Calculated properties

We ran isotropic Eliashberg theory in PBEsol on ordered Mg0.5Zn0.5Ni3N [Fm-3m] and found that its isotropic Eliashberg Tc is 12.7 K. When Ag2Mg4Ca [P42/mnm] is calculated with isotropic Eliashberg theory in r²SCAN, the isotropic Eliashberg Tc is 0.0 K.